Simulation summary

* Sc2C3N6 (R-3c): r2SCAN E_g(r2SCAN)/⟨m_e*⟩ 1.74 eV/mₑ